Calculated properties

With PBEsol, we obtain for tetragonal CuMnZn$_6$ (P4/mmm) (remark: doubtful: it relaxed to a cell whose proportions differ from the given one's by over 8%) a min. optical phonon freq. at Γ (imag. as negative) of 114.0 cm⁻¹.
Calculations on MgSb2O6 (P-31m) with HSE06 yield a compression modulus of 129 GPa.